compound, space group, theory, remark, result
Ta-Mo-Au compound TaMo₃Au₂, "Amm2, #38", hybrid DFT (HSE06), doubtful: the cell and its end members may not have kept one structure, excess enthalpy over a mechanical mixture of Fmmm Ta₂Au and Fmmm Mo₂Au -51.11 meV atom⁻¹
In3Al2P3Sb2, Imm2, WC, -, me* 0.06 m_0